Computed values

Within HSE06, Pa2LiKSe5 [I4/mcm] is found to have a calculated VBM–CBM gap of 0.8 eV.

Within r2SCAN, La2SnSi [Amm2] is found to have a free-carrier plasma frequency of 2.65 eV, a Fermi velocity vF (rms) of 3.30 ×10⁵ m/s, a ρ0λ product of 24.8 ×10⁻¹⁶ Ω m², a smallest principal plasma frequency of 2.22 eV, a maximum plasma energy ħω_p of 2.89 eV and a ρλ along the most favorable axis of 21.5 ×10⁻¹⁶ Ω m².